Computed values

We ran r2SCAN, from the optical spectrum on tetragonal tungsten bronze Ba3Ta5O15 and found that its Drude plasma frequency is 2.24 eV.